Simulation summary

- TiIn2CdO6 (space group R3): DFT-r2SCAN mean Bader charge (Cd) 1.31 e, mean Bader charge (In) 1.97 e, mean Bader charge (Ti) 2.34 e, mean Bader charge (O) -1.27 e
- AgRh5Ca2B2 (space group P4/mbm): DFT-r2SCAN mean Bader charge (Ca) 1.31 e, mean Bader charge (Rh) -0.48 e, mean Bader charge (Ag) -0.19 e, mean Bader charge (B) -0.01 e
- C12H12FeO6 (space group P21/c): r2SCAN+rVV10 mean Bader charge (Fe) 1.66 e, mean Bader charge (H) 0.26 e, mean Bader charge (C) 0.24 e, mean Bader charge (O) -1.28 e
- FeMn3 (space group Amm2): DFT-r2SCAN mean Bader charge (Mn) 0.07 e, mean Bader charge (Fe) -0.20 e